DFT (PBE) gives Sr₂SeIBr in No. 11 a magnetic moment of 0.00 μB per atom.
r2SCAN+rVV10 gives PdTi2O6 in P-31m a computed band gap of 2.04 eV.
r2SCAN meta-GGA gives Li2Hg3 in I213 a density of 9.54 g/cm³, a cohesive energy of 1.08 eV/atom and a states at Fermi level of 0.38 per eV per atom.
r2SCAN meta-GGA gives Au₂CsF₇ in No. 1 an energy above competing phases of 22 meV/atom.
WC predicts that RhRu in No. 164 has a density of states within about 0.2 eV of the Fermi level of 0.997 states/eV per atom and a mean Fermi velocity of 4.648 10⁵ m/s.
r2SCAN+rVV10 predicts that Rb₂GeBr₂Cl₂ in No. 42 has a static dielectric constant of 13.1.
vdW-DF-C09 gives AlGaN2 in I-42d a computed band gap of 2.99 eV.
DFT (PBE) gives HfFe2Si2 in Pbcm a density of 8.74 g/cm³, an energy above competing phases of 2 meV/atom, a cohesive energy of 5.73 eV/atom and a states at Fermi level of 0.49 per eV per atom.
r2SCAN+rVV10 predicts that farringtonite (Mg₃P₂O₈) has a magnetic moment of 0.00 μB per atom.
r2SCAN+U gives FeSbO4 in P2/c a largest atomic moment of 4.02 μB, a magnetisation of 0.00 T and a lead of parallel spins over the best other order of -22.6 meV per magnetic atom.
HSE06 hybrid DFT predicts that Cu2Ga4Te7 in C2 has a computed band gap of 1.39 eV. In experiments on Cu2Ga4Te7 (sphalerite, F-43m), the optical gap is 1.04 eV (300 K, absorption).
r2SCAN meta-GGA predicts that a 2D slab of ZrTe₂ (2L, θ = 180°, Te atop Te) has a density of states within about 0.2 eV of the Fermi level of 0.252 states/eV per atom.
r2SCAN meta-GGA gives the Hᵢ defect in GaCoZr in No. 189 a binding energy of one added H atom of 0.60 eV, a volume that one added H atom takes up of 3.2 Å³ and a change of the cell's net moment with one H atom added of 0.85 μB.
DFT (PBEsol) gives V₂LuYO₈ in No. 119 an electron effective mass of 1.10 electron masses.
DFT (PBEsol) predicts that Nb₂SrO₆ in No. 12 has a formation energy of -2.91 eV per atom.
HSE06 hybrid DFT gives SrIn2As2 in P63/mmc a computed band gap of 0.17 eV.
r2SCAN+rVV10 predicts that ordered TlCdI₀.₅Cl₂.₅ in No. 44 has a volume of 28.6 Å³ per atom.
r2SCAN, for one domain at 0 K gives PbRbF₃ in No. 161 a size of the longitudinal piezoelectric coefficient d along c of 11.6 pC/N.
HSE06 hybrid DFT gives Pt₂HgS₃ in No. 119 a formation energy of -0.40 eV per atom.
r2SCAN meta-GGA predicts that VLaBa₂O₆ in No. 36 has a largest coupling of a longitudinal thickness vibration of 1.9 %, a largest longitudinal piezoelectric strain coefficient of 3.8 pC/N, a largest longitudinal piezoelectric stress coefficient of 0.56 C/m², a largest transverse coefficient e31,f of a clamped film of 0.23 C/m², a largest longitudinal piezoelectric voltage coefficient of 27.4 mV m/N and a largest harvesting figure e31,f²/ε of 0.5 GPa.
DFT-LDA gives ScInN2 in P3m1 (-3% biaxial strain in the (0001) plane) a volume of 14.2 Å³ per atom.
r2SCAN+rVV10 predicts that BiGd₄O₄Cl in No. 65 has a magnetic moment of 0.00 μB per atom.
r2SCAN+rVV10 predicts that Na3Au3Bi2 in R-3m has a density of 8.92 g/cm³, an energy above competing phases of 22 meV/atom, a cohesive energy of 2.80 eV/atom and a states at Fermi level of 0.04 per eV per atom.
PET-MAD-S 1.6+D3(BJ) (machine-learned potential) predicts that a 2D slab of tetradymite-type Sb₂SeTe₂ (2-layer) has a cleavage energy of 0.35 J/m².